Computed values

triclinic gallium(III) chloride (P-1) by GW (G0W0 from r2SCAN) → theoretical lowest direct bandgap 7.433 eV
monoclinic TiGeO4 (P2_1/c), missing titanium atom by r2SCAN with HSE06 band edges → number of unpaired electrons in the -3 charge state 1, number of unpaired electrons in the -4 charge state 0.00
ScGaAl2N4 (P4mm) by PBEsol (remark: doubtful) → conduction-band effective mass 0.21 m_e
rhombohedral dichromium carbide (11-20) surface (R-3m), film thickness 6.9 Å by WC (remark: doubtful: it includes the strain energy of another functional's geometry) → surface energy per unit area 3.72 J m-2
orthorhombic NpBaK2O5 (Immm) by r2SCAN+U → theoretical energy gap 2.84 eV
tetragonal Au6BaSi2 (P4/mmm) by r2SCAN → volume 23.2 A^3/atom
orthorhombic ordered SrSn0.5Ge0.5 (Amm2) by r2SCAN → resistivity–mean free path product along the worst axis 80.8 ×10⁻¹⁶ Ω m²
monoclinic calcium sulfite (P2_1/c) by r2SCAN → stiffness coefficient c44 42.8 GPa, stiffness coefficient c55 26.6 GPa, stiffness coefficient c66 31.7 GPa, stiffness coefficient c15 -7.9 GPa, stiffness coefficient c25 -7.7 GPa, stiffness coefficient c35 -2.1 GPa
tetragonal praseodymium orthovanadate (I4_1/amd) by r2SCAN → highest phonon frequency ω_max 952 cm^-1, frequency of the highest longitudinal optical (LO) mode at the Γ point 951 cm^-1, average phonon frequency ⟨ω⟩ 377 cm^-1, Debye temperature from the first moment of the phonon density of states 724 K, max. phononic bandgap width 266 cm^-1, phonon zero-point energy EZP 70.2 meV/atom
As in place of Ge or Si at the interface of NiSi0.5Ge0.5(10-1) on Si0.5Ge0.5(111), 1.88×10¹⁴ per cm² by r2SCAN (remark: an idealized interface; this method failed its lab check) → impurity segregation energy (interface minus bulk Si0.5Ge0.5) -1.11 eV, impurity segregation energy (interface minus bulk NiSi0.5Ge0.5) -0.63 eV, energy change on moving the impurity from the interior of Si0.5Ge0.5 to the interior of NiSi0.5Ge0.5 -0.48 eV, change in the conduction-band Schottky barrier with dopant segregation (doped − undoped) 0.04 eV
tau-Ni21B6Sb2 by r2SCAN → shortest Ni–B bond length 2.07 Å, shortest Ni–Ni distance 2.43 Å, shortest Ni–Sb bond length 2.44 Å
monoclinic Y4AsPS2 (P2/m) by r2SCAN → G 60.3 GPa, Young's modulus E 148 GPa, Poisson's ratio 0.23, density 4.85 g/cm3, bulk modulus under hydrostatic loading 90.1 GPa, AU 0.64
tetragonal MgAg2O2 (P4_12_12) by r2SCAN+rVV10 → total magnetic moment per atom 0.00 μB per atom
orthorhombic PdCoZnO4 (Imma), T/K = 600 by r2SCAN+U → cubic-to-harmonic force ratio in percent at classical thermal displacements 22, percent 4-phonon contribution to τ⁻¹ of heat-carrying phonons 11, 100 × κC/(κP + κC) 5
ScNbCu (P4/nmm) by r2SCAN → absorptive part ε2 of the interband dielectric function averaged from 800 to 2500 nm 36
orthorhombic FrLiCm2O4 (Cmcm) by r2SCAN → principal EFG component Vzz at the Fr site 22.7 ×10²¹ V/m², η of the EFG at Fr 0.50, principal EFG component Vzz at the Li site 0.23 ×10²¹ V/m², η of the EFG at Li 0.20, Li quadrupolar coupling magnitude 0.218 MHz, frequency of the uppermost Li NQR line 0.110 MHz
triclinic Ru3Sr2O10 (P-1) by r2SCAN → stiffness coefficient c45 -0.1 GPa, stiffness coefficient c46 0.6 GPa, stiffness coefficient c56 25.2 GPa
ZrOs (R-3m) by r2SCAN → DOS near EF (about ±0.4 eV) 0.192 states/eV per atom
hexagonal Ta2GeC (P6_3/mmc) by r2SCAN → real part of the dielectric function at 633 nm -1.7, imaginary relative permittivity (2nk) at 633 nm 22
SrMg3GeN4 (I41/a) by HSE06 → theoretical Eg^dir 3.53 eV, theoretical Eg (with SOC) 3.42 eV
tetragonal GaPtZr4 (1 0 1) surface (P4/mcc), film thickness 8.4 Å by AM05 → vacuum work function 3.20 eV
K2S3 (Cmc21), (221) surface by r2SCAN → surface energy per unit area 0.23 J m-2
tetragonal CuZn4Si (P4/mmm) by PBEsol → volume 15.6 A^3/atom
tetragonal dimanganese boride (I4/mcm) by PBEsol → DOS near EF (about ±0.4 eV) 0.960 states/eV per atom
1T-tantalum(IV) sulfide, under uniaxial strain of +2.4% in the [11-20] direction by HSE06+D3(BJ) → theoretical energy gap 0.00 eV
tetragonal RaB2C2 (I4/mcm) by r2SCAN → B 2p orbital occupancy per atom 2.4, C 2p orbital occupancy per atom 3.6, centre of gravity of the occupied C 2p states with respect to the top of the valence band -3.27 eV
trigonal GaLiRb2Cl6 (P-3m1) by r2SCAN+rVV10 → VB1–VB2 splitting 0.10 eV
DyAuGe (P63mc), electrons by r2SCAN with spin–orbit coupling (remark: The undoped crystal's own electrons and holes change the coefficient by 10 μV/K or more up to 10²¹ per cm³ at 300 K, up to 10²¹ at 600 K and up to 10²¹ at 900 K, and the second set's often at heavier doping and lower temperature too. Those values hang on the overlap, and on giving electrons and holes the same relaxation time. r2SCAN can close a real gap. In the DFT code and without spin-orbit coupling, HSE06 gives these bands no gap) → Seebeck coefficient at 900 K and a carrier concentration of 1e+18 cm⁻³ -17 μV K⁻¹, Seebeck coefficient at 900 K and a carrier concentration of 1e+19 cm⁻³ -18 μV K⁻¹, Seebeck coefficient at 900 K and a carrier concentration of 1e+20 cm⁻³ -28 μV K⁻¹, Seebeck coefficient at 900 K and a carrier concentration of 1e+21 cm⁻³ -85 μV K⁻¹
trigonal Fr3H2I (P-3m1) by r2SCAN+rVV10 → VB1–VB2 splitting 0.45 eV
triclinic C12H9N3O2S (P-1) by r2SCAN+rVV10 → shortest H–N bond length 1.07 Å, shortest C–H bond length 1.08 Å, shortest C–N bond length 1.29 Å, shortest C–O bond length 1.36 Å, shortest C–C distance 1.37 Å, shortest C–S bond length 1.65 Å
Au4Ag2Cd2Sn (C2/m) by r2SCAN → mean bond length at the Cd site for 11-fold coordination 2.950 Å, mean bond length at the Sn site for 11-fold coordination 3.031 Å
orthorhombic PdNb3 (0 1 0) surface (Cmmm), film thickness 6.6 Å by HSE06 → vacuum work function 4.46 eV